Y3InO6 in R-3 was studied in the study of doping limits (r2SCAN, against HSE06's band edges), where its n-type doping limit below the CBM equals 0.86 eV and its E_F − E_V at the p-type doping limit equals 0.68 eV.

Within the study of doping limits (r2SCAN+rVV10, against HSE06's band edges), TlIn2GaTe4 in I222 is found to have an n-type doping limit below the CBM of 0.11 eV.